First-principles data

[r2SCAN+SOC] monoclinic In3Te2 [C2/m, No. 12]: unit-cell volume (10 atoms) = 309.8 Å³
[DFT-PBEsol] tetragonal Co4Ba4SiGe3 [I4mm, No. 107]: unit cell volume = 613.9 Å³, number of atoms in the cell = 24
[PBE+U] tetragonal Co3Mn9O16 [P-4m2, No. 115]: unit cell volume = 315.3 Å³, number of atoms in the cell = 28
[DFT-PBEsol] Li2PdAl [F-43m]: cell volume (16 atoms) = 219.8 Å³
[SevenNet-l3i5 (machine-learned potential)] orthorhombic Al4MoTi [F222, No. 22]: volume of the conventional unit cell (Z = 4) = 375.3 Å³
[OFR2] Cr3C2 [P4/mbm]: cell volume V = 83.57 Å³, number of atoms in the cell = 10
[MACE-MPA-0 (machine-learned potential)] CuHg2AlS4 [I-42m]: volume of the conventional unit cell (16 atoms) = 364.2 Å³
[DFT-PBE] rhombohedral InMg4Ca3Sr2 [R-3m, No. 166]: cell volume (hexagonal axes) = 978.3 Å³, number of formula units Z = 3, volume per atom = 32.61 Å³
[PET-MAD-S 1.6 (machine-learned potential)] tetragonal Ir4Ta4SrBa3 [I4mm, No. 107]: unit cell volume = 674.5 Å³, number of atoms in the cell = 24
[DFT-r2SCAN] orthorhombic Sn4In2NiSc2 [Cmmm, No. 65]: volume of the conventional unit cell (18 atoms) = 399.2 Å³
[DFT (LDA)] hexagonal AlAuCa [P-62m, No. 189]: unit-cell volume (Z = 3) = 181.4 Å³
[Stillinger-Weber (force field)] orthorhombic ZnCd5S4Se2 [Pmm2, No. 25]: unit cell volume (Z = 1) = 298.7 Å³
[MACE-MPA-0 (machine-learned potential)] triclinic NiCu2Co2 [P-1, No. 2]: cell volume V (5 atoms) = 56.74 Å³
[DFT-r2SCAN] orthorhombic AlPtSr [Pnma, No. 62]: unit-cell volume = 273.0 Å³, number of formula units Z = 4
[r2SCAN+U+rVV10] triclinic Fe2Tl3Cl8 [P-1, No. 2]: volume of the unit cell (Z = 1) = 369.7 Å³
[DFT-r2SCAN] tetragonal In2CuPS2 [I-4m2, No. 119]: unit cell volume (Z = 2) = 272.6 Å³